Compound  Space group  Case  Method  Result  experimental value
(0001)-oriented Hf₃CN surface  R3̄  -  DFT-r2SCAN  γ_surf 2.53 J m-2  -
NiFe  Fd3̄m  -  DFT-HSE06  computed bandgap energy 0.00 eV  -
HgGa4Sb4Te  R3m  La on Hg's site  DFT-HSE06  charge-state transition level (1+/0) referenced to the VBM 0.57 eV; charge-state transition level (1+/0) under the CBM 0.00 eV  -
Ru₂CaSrO₆  Pmc2₁  -  DFT-r2SCAN  product of resistivity and electron mean free path along the least favourable axis 27.7 ×10⁻¹⁶ Ω m²; spin polarization P of the electric current -100 %  -
Pt₄RhTa₅  P4/mmm  -  DFT-r2SCAN  bare Drude plasma energy 6.12 eV; minimum unscreened plasma energy over polarizations 5.16 eV; energy of the lowest plasmon mode 14.38 eV; LSPR quality factor −ε′/ε″ (λ = 633 nm) 0.11; percentage of solar radiation absorbed by an opaque slab 37 %; luminous transmittance T_lum for a 10 nm thin film 16 %  -
NaMnGe2O6  C2/c  -  r2SCAN+U  ΔH_f -1.99 eV atom⁻¹  -
YZrTe  P4/nmm  on the lattice of ScZrTe  AM05  near-Fermi-level density of states (DOS, window half-width ≈ 0.2 eV) 0.535 states/eV per atom  -
AlZnHf  Imma  -  DFT-r2SCAN  absolute value of eQV_zz/h at the zinc nucleus 7.53 MHz; Zn NQR frequency ν_NQR (highest line) 2.26 MHz; V_zz(Al) 1.43 ×10²¹ V/m²; η_Q(Al) 0.01; absolute value of eQV_zz/h at the aluminum nucleus 5.06 MHz; Al NQR frequency ν_NQR (highest line) 1.52 MHz  -
2H-SnS₂  -  (101̄0) biaxial strain, ε = -0.8%  r2SCAN+D3(BJ)  computed bandgap energy 1.70 eV  SnS2 (P-3m1): band gap 2.1 eV (n-type)
In2GaP3  I-4m2  at 4 GPa  DFT-r2SCAN  atomic volume 22.7 A^3/atom  -
Ni₃La₂Si₂  P2₁/c  -  DFT-r2SCAN  C11 129 GPa; C12 80.9 GPa; C13 75.6 GPa; C22 136 GPa; C23 70.8 GPa; C33 146 GPa  -
Al0.25Pd0.75F3  R-3c  random alloy  DFT-r2SCAN  mean absolute spin magnetic moment within Pd atomic spheres 0.69 μ_B; mean absolute spin magnetic moment within F atomic spheres 0.05 μ_B  -
MnWTa₂  Pmma  -  DFT-r2SCAN  Ta 5d partial density of states at the Fermi level per eV per Ta atom 0.24; W 5d partial density of states at the Fermi level per eV per W atom 0.61; Mn 3d partial density of states at the Fermi level per eV per Mn atom 0.56  -
In₂TeSe₂  I4₁md  conduction electrons  r2SCAN with spin–orbit coupling  (PF/τ)_max (300 K, abs(S) ≥ 100 μV/K) 1.8 ×10¹⁰ W/(m K² s); (PF/τ)_max (600 K, abs(S) ≥ 100 μV/K) 5.2 ×10¹⁰ W/(m K² s)  -
WSi₂/Si (111), with interfacial B  -  -  DFT-r2SCAN  areal energy density of the interface 1.72 J m-2  -
Zr₅Hf  P6̄2m  -  DFT-r2SCAN  product of resistivity and electron mean free path along the least favourable axis 18.7 ×10⁻¹⁶ Ω m²  -